DFT results

## Rb2MoBr5I (space group #107)
r²SCAN+rVV10 results
density of electronic states g(E) within roughly 0.4 eV on either side of the Fermi level: 0.395 states/eV per atom
spin polarisation of the electronic states near the Fermi level: 96.27 %
maximum local spin moment: 1.690 μ_B